DFT results

CsCuSe (space group P6₃/mmc) / r²SCAN / bulk elastic modulus 38 GPa
orthorhombic GeMgN₂ / r2SCAN+rVV10 / bulk elastic modulus 165 GPa
MgTi3Co4 (space group R-3m) / r²SCAN / bulk elastic modulus 145 GPa
Sr2Zn5Si3 (space group P4mm) / r²SCAN / bulk elastic modulus 70 GPa
Er2Cu2Pb (space group P4/mbm) / r²SCAN / bulk elastic modulus 80 GPa
Cu₂Li (space group Fd3̄m) / r²SCAN / bulk elastic modulus 85 GPa
La2ScRh4Ge3 (space group P-4m2) / r²SCAN / bulk elastic modulus 130 GPa
B₄Ba₂Rh₅ (space group Fmmm) / r²SCAN / bulk elastic modulus 148 GPa
AlZr₄ (space group I4/m) / r²SCAN / bulk elastic modulus 96 GPa
Al₅Mo (space group P6₃22) / r²SCAN / bulk elastic modulus 133 GPa
Ag₃CaLa₂ (space group P4/mmm) / r²SCAN / bulk elastic modulus 47 GPa
Ag₃NbSeTe₃ (space group R3m) / PET-OMAD-S (machine-learned potential) / bulk elastic modulus 23 GPa
Ag₃Ca₄Cu (space group Pmm2) / r²SCAN / bulk elastic modulus 39 GPa
ordered In₀.₅Ga₀.₅S (space group P6₃mc) / r2SCAN+rVV10 / bulk elastic modulus 33 GPa
Rh7Sn (space group Fm-3m) / r²SCAN / bulk elastic modulus 252 GPa